formula, space group, theory, result
Yb(NO3)3, No. 14, DFT-r2SCAN, conventional cell volume (52 atoms) 650.5 Å³
MgRu2Sn, No. 225, DFT-r2SCAN, conventional cell volume 248.8 Å³; number of atoms in the cell 16
La2Se2HI, No. 25, PBE+D3(BJ), conventional cell volume 159.3 Å³; number of atoms in the cell 6
Zr2GeSiO8, No. 115, rigid-ion Morse (force field), conventional cell volume 305.7 Å³; number of formula units Z 1
Fr2AgAs, No. 63, r2SCAN+rVV10, conventional cell volume (16 atoms) 600.2 Å³
B2 LiMg, Pm-3m, DFT-r2SCAN, conventional cell volume (2 atoms) 40.34 Å³
CaPtAuAl2, No. 42, DFT-r2SCAN, conventional cell volume 390.5 Å³; number of atoms in the cell 20
wurtzite cadmium(II) telluride, -, HSEsol, conventional cell volume 136.0 Å³; number of formula units Z 2